{"compound": "Ta2CrCo", "space_group": "P4/mmm", "method": "r²SCAN", "conventional cell volume (4 atoms) [Å³]": 57.12}
{"compound": "Sn₃Si₃N₈", "space_group": "No. 9", "method": "LDA", "conventional cell volume [Å³]": 727.6, "number of formula units Z": 4}
{"compound": "Ga₅AlSb₆", "space_group": "No. 21", "method": "r²SCAN", "conventional cell volume [Å³]": 695.4, "number of formula units Z": 2, "volume per atom [Å³]": 28.97}
{"compound": "BiTaO4", "space_group": "Cmc21", "method": "r²SCAN", "conventional cell volume (Z = 4) [Å³]": 334.1}
{"compound": "rock-salt hafnium carbide", "space_group": "No. 225", "method": "GGA-PBE", "conventional cell volume [Å³]": 100.8, "number of formula units Z": 4}
{"compound": "Hf9Cd3CN2", "space_group": "P-3m1", "method": "SevenNet-0 (machine-learned potential)", "conventional cell volume [Å³]": 273.5, "number of atoms in the cell": 15}
{"compound": "MoW3Ir2Ni2", "space_group": "Fmm2", "method": "optPBE-vdW", "conventional cell volume [Å³]": 462.8, "number of formula units Z": 4}
{"compound": "In2Ga2P3As", "space_group": "R3m", "method": "GGA-PBEsol", "conventional cell volume (hexagonal axes) [Å³]": 560.3, "number of formula units Z": 3, "volume per atom [Å³]": 23.35}
{"compound": "iron indium selenide", "space_group": "No. 82", "method": "r2SCAN+rVV10", "conventional cell volume [Å³]": 377.4, "number of atoms in the cell": 14}
{"compound": "Co₂Ag", "space_group": "No. 139", "method": "MACE-MPA-0 (machine-learned potential)", "conventional cell volume [Å³]": 80.31, "number of atoms in the cell": 6}
{"compound": "NaGeTe₂", "space_group": "No. 13", "method": "r2SCAN+rVV10", "conventional cell volume (16 atoms) [Å³]": 511.7}
{"compound": "SrIr₄In₆", "space_group": "No. 121", "method": "r²SCAN", "conventional cell volume (22 atoms) [Å³]": 488.0}
{"compound": "TiV₂C₃", "space_group": "No. 12", "method": "r²SCAN", "conventional cell volume (Z = 4) [Å³]": 222.5}
{"compound": "MgFePt₂", "space_group": "No. 123", "method": "r2SCAN+rVV10", "conventional cell volume (Z = 1) [Å³]": 58.20}
{"compound": "Mo₅Ge₃", "space_group": "No. 140", "method": "GGA-PBEsol", "conventional cell volume [Å³]": 473.3, "number of formula units Z": 4}
{"compound": "Ta2Pd", "space_group": "I4/mcm", "method": "SCAN", "conventional cell volume [Å³]": 203.4, "number of atoms in the cell": 12}
{"compound": "NaLi₂LaBi₂", "space_group": "No. 164", "method": "r2SCAN+rVV10", "conventional cell volume [Å³]": 153.7, "number of formula units Z": 1, "volume per atom [Å³]": 25.62}
{"compound": "Ca₂RuGaN", "space_group": "No. 123", "method": "r²SCAN", "conventional cell volume [Å³]": 93.25, "number of formula units Z": 1}
{"compound": "antifluorite lithium telluride", "method": "LDA+SOC", "conventional cell volume (Z = 4) [Å³]": 258.9}
{"compound": "Na2MnSn2S6", "space_group": "C2/m", "method": "r²SCAN", "conventional cell volume [Å³]": 487.3, "number of formula units Z": 2}
{"compound": "Li2CaGeO4", "space_group": "I-42m", "method": "PBEsol+D3", "conventional cell volume [Å³]": 171.7, "number of formula units Z": 2}
{"compound": "Cu₃SnO₅", "space_group": "No. 4", "method": "r2SCAN+rVV10", "conventional cell volume [Å³]": 769.0, "number of formula units Z": 8, "volume per atom [Å³]": 10.68}
{"compound": "Ga₄BiAs₃", "space_group": "No. 215", "method": "LC-ωPBE", "conventional cell volume [Å³]": 187.0, "number of formula units Z": 1, "volume per atom [Å³]": 23.37}
{"compound": "InGaAlP3", "space_group": "P3m1", "method": "GGA-PBEsol", "conventional cell volume (Z = 1) [Å³]": 131.5}